* orthorhombic ScSe3 [Cmcm, #63]: r²SCAN+rVV10 repeat distance per layer in the bulk 11.70 angstrom, minimum interlayer atom–atom distance 4.00 angstrom
* monoclinic InGaBi2 [C2/m, #12]: r²SCAN+rVV10 repeat distance per layer in the bulk 11.93 angstrom, minimum interlayer atom–atom distance 3.50 angstrom